Simulation summary

We ran PBEsol+DMFT on CoMo3 (Pm-3n) and found that its Sommerfeld parameter γ is 21.676 mJ/(mol K²). We ran PBEsol+DMFT on Ga5Ti4V (P4/mmm) and found that its Sommerfeld parameter γ is 21.45 mJ/(mol K²). When AlCo2Cu2Ir (Imm2) is calculated with PBEsol+DMFT, the Sommerfeld parameter γ is 57.402 mJ/(mol K²). We ran PBEsol+DMFT on Ir2Ru (P-3m1) and found that its Sommerfeld parameter γ is 7.188 mJ/(mol K²). When C2N2TaTi3 (P3m1) is calculated with PBEsol+DMFT, the Sommerfeld parameter γ is 6.776 mJ/(mol K²). When Fe5Ni (P4/mmm) (-3% [001] uniaxial strain) is calculated with PBEsol+DMFT (remark: not the ground state), the Sommerfeld parameter γ is 132.72 mJ/(mol K²). We ran PBEsol+DMFT on the (001) surface of Ni4Sb2Y (P42/mnm) (10.0 Å thick film) and found that its Sommerfeld parameter γ is 30.079 mJ/(mol K²). When ZrNi5As (P4/mmm) is calculated with PBEsol+DMFT, the Sommerfeld parameter γ is 12.124 mJ/(mol K²). We ran PBEsol+DMFT on T′-CuLa2O4 (-2% (001) biaxial strain) and found that its Sommerfeld parameter γ is 2.786 mJ/(mol K²). When CoCu2 (P-6m2) is calculated with PBEsol+DMFT, the Sommerfeld parameter γ is 32.19 mJ/(mol K²). We ran PBEsol+DMFT on Co2Fe3Mn3Ni2 (P4mm) (-1.5% (001) biaxial strain) and found that its Sommerfeld parameter γ is 104.8 mJ/(mol K²). When HfV2C2 (R-3m) (+3% uniaxial strain along [11-20]) is calculated with PBEsol+DMFT, the Sommerfeld parameter γ is 6.230 mJ/(mol K²).